First-principles data

PET-OMat-S (machine-learned potential) predicts that Au3PS4 in I-42m has a conventional cell volume (Z = 2) of 344.7 Å³.
r2SCAN gives ThBi12O20 in I23, No. 197 a volume of the conventional unit cell (Z = 2) of 1091 Å³.
PBEsol gives CuAuSn in I4/mmm a volume of the unit cell of 212.5 Å³ and a number of formula units Z of 4.
WC gives monoclinic wolframite NbScO4 a unit-cell volume (Z = 2) of 138.8 Å³.
r2SCAN+D3(BJ) predicts that H2HgNBr in Pmma has a cell volume V of 164.7 Å³ and a number of formula units Z of 2.
rVV10 gives Ti2ZrHfS8 in P-1, No. 2 a volume of the conventional unit cell of 255.4 Å³ and a number of formula units Z of 1.
r2SCAN predicts that W3RuNi2O12 in Cmm2, No. 35 has a volume of the conventional unit cell of 385.2 Å³ and a number of formula units Z of 2.
MACE-MPA-0 (machine-learned potential) predicts that SnHf2SiO8 in I-4m2, No. 119 has a conventional cell volume of 294.6 Å³ and a number of formula units Z of 2.
WC predicts that TiZr2HfO8 in C222, No. 21 has a cell volume of 322.8 Å³ and a number of atoms in the cell of 24.
r2SCAN+D3(BJ)-ATM gives joséite-B (Bi4Te2S) a unit cell volume (hexagonal axes) of 691.1 Å³, a number of atoms in the cell of 21 and a volume per atom of 32.91 Å³.
Stillinger-Weber (force field) predicts that Zn3Hg2SeTe4 in Cm, No. 8 has a volume of the conventional unit cell of 586.4 Å³ and a number of formula units Z of 2.
LDA predicts that 2H-InCuO2 has a cell volume V of 105.2 Å³, a number of formula units Z of 2 and a volume per atom of 13.14 Å³.
r2SCAN gives Cr4CuTlSe8 in F-43m, No. 216 a unit cell volume (56 atoms) of 1220 Å³.
vdW-DF2 gives Y2Ba3S6 in I4/mmm, No. 139 a unit cell volume of 713.7 Å³ and a number of formula units Z of 2.
PBE gives BAlN2 in P-4m2, No. 115 a volume of the unit cell (Z = 1) of 32.83 Å³.
LDA predicts that RuSc3C4 in Immm, No. 71 has a volume of the conventional unit cell of 176.1 Å³ and a number of atoms in the cell of 16.